## epsilon-Cu3Sn (space group Pmmn), start: r²SCAN
G₀W₀@r2SCAN results
lifetime of electrons at 2 eV by G0W0: 19.8 fs
inelastic mean free path of electrons at 2 eV by G0W0: 17.4 nm
lifetime of holes at 2 eV by G0W0: 21.2 fs
inelastic mean free path of holes at 2 eV by G0W0: 8.1 nm
inelastic mean free path of electrons at 5 eV by G0W0: 4.2 nm

## tetragonal CaRu2As2 (space group I4/mmm)
G₀W₀@r2SCAN results
lifetime of electrons at 2 eV by G0W0: 6.3 fs
inelastic mean free path of electrons at 2 eV by G0W0: 4.0 nm
inelastic mean free path of electrons at 5 eV by G0W0: 0.92 nm
lifetime of holes at 2 eV by G0W0: 4.9 fs
inelastic mean free path of holes at 2 eV by G0W0: 1.5 nm

## tetragonal Ni4Cu3Si (space group I4/mmm)
G₀W₀@r2SCAN results
lifetime of electrons at 2 eV by G0W0: 7.1 fs
inelastic mean free path of electrons at 2 eV by G0W0: 6.6 nm
inelastic mean free path of electrons at 5 eV by G0W0: 1.6 nm
lifetime of holes at 2 eV by G0W0: 2.5 fs
inelastic mean free path of holes at 2 eV by G0W0: 0.3 nm

## monoclinic Ti3MoB4 (space group Pm)
G₀W₀@r2SCAN results
lifetime of electrons at 2 eV by G0W0: 8.7 fs
inelastic mean free path of electrons at 2 eV by G0W0: 2.9 nm
inelastic mean free path of electrons at 5 eV by G0W0: 0.5 nm
lifetime of holes at 2 eV by G0W0: 7.0 fs
inelastic mean free path of holes at 2 eV by G0W0: 1.32 nm

## filled skutterudite CaOs4Sb12
G₀W₀@r2SCAN results
lifetime of electrons at 2 eV by G0W0: 12.1 fs
inelastic mean free path of electrons at 2 eV by G0W0: 2.6 nm
inelastic mean free path of electrons at 5 eV by G0W0: 1.3 nm
lifetime of holes at 2 eV by G0W0: 3.6 fs
inelastic mean free path of holes at 2 eV by G0W0: 1.2 nm

## monoclinic In3Te2S2 (space group C2/m)
G₀W₀@r2SCAN results
lifetime of electrons at 2 eV by G0W0: 4.4 fs
inelastic mean free path of electrons at 2 eV by G0W0: 2.1 nm
inelastic mean free path of electrons at 5 eV by G0W0: 1.3 nm
lifetime of holes at 2 eV by G0W0: 7.2 fs
inelastic mean free path of holes at 2 eV by G0W0: 2.87 nm

## tetragonal Ag4Au3Zn (space group P4/mmm), start: r²SCAN
G₀W₀@r2SCAN results
lifetime of electrons at 2 eV by G0W0: 14.4 fs
inelastic mean free path of electrons at 2 eV by G0W0: 19.7 nm
lifetime of holes at 2 eV by G0W0: 18.0 fs
inelastic mean free path of holes at 2 eV by G0W0: 14.5 nm
inelastic mean free path of electrons at 5 eV by G0W0: 4.3 nm

## Ba3P (space group P-31m), start: r²SCAN
G₀W₀@r2SCAN results
lifetime of electrons at 2 eV by G0W0: 1.5 fs
inelastic mean free path of electrons at 2 eV by G0W0: 0.4 nm
lifetime of holes at 2 eV by G0W0: 4.6 fs
inelastic mean free path of holes at 2 eV by G0W0: 0.3 nm
inelastic mean free path of electrons at 5 eV by G0W0: 0.2 nm